* Sc0.5Zr0.5Au3 in Pmmn, random alloy: r²SCAN mixing energy -1.5 meV/atom, interaction parameter Ω -0.023 eV per shared site, density 15.11 g/cm³, departure of the cell volume from Vegard's law (positive if larger) 0.0 %
* Ni1.25Mg0.75V2O7 in P21/c, random alloy: r2SCAN+U mixing energy 0.1 meV/atom, density 4.02 g/cm³, departure of the cell volume from Vegard's law (positive if larger) -0.1 %
* BaMoₓSn₁₋ₓO₃ (x = 0.75) in P4/mmm, configurationally random alloy: r2SCAN+U mixing energy -4.1 meV/atom, interaction parameter Ω -0.109 eV per shared site, spin magnetisation per atom 0.00 μB per atom, density 6.92 g/cm³, departure of the cell volume from Vegard's law (positive if larger) 0.5 %
* CaV0.875Ti0.125O3 in Pnma, random alloy: r2SCAN+U mixing energy 0.0 meV/atom, interaction parameter Ω -0.001 eV per shared site, density 4.25 g/cm³, departure of the cell volume from Vegard's law (positive if larger) 0.1 %
* V₃Si₀.₂₅Ga₀.₇₅ in Pm-3n, configurationally random alloy: r²SCAN mixing energy 7.6 meV/atom, interaction parameter Ω 0.162 eV per shared site, spin magnetisation per atom 0.00 μB per atom, density 6.52 g/cm³, departure of the cell volume from Vegard's law (positive if larger) -1.0 %
* (YₓLu₁₋ₓ)₂O₃ (x = 0.75) in Ia-3, configurationally random alloy: r²SCAN mixing energy 2.3 meV/atom, interaction parameter Ω 0.031 eV per shared site, density 6.09 g/cm³, departure of the cell volume from Vegard's law (positive if larger) 0.0 %
* Sc0.733Ca0.267S in Fm-3m, random alloy: r²SCAN mixing energy 39.1 meV/atom, interaction parameter Ω 0.400 eV per shared site, density 3.33 g/cm³, departure of the cell volume from Vegard's law (positive if larger) -0.8 %
* CdₓZn₁₋ₓGeAs₂ (x = 0.125) in I-42d, configurationally random alloy: r2SCAN+rVV10 mixing energy 4.2 meV/atom, interaction parameter Ω 0.153 eV per shared site, density 5.40 g/cm³, departure of the cell volume from Vegard's law (positive if larger) 0.0 %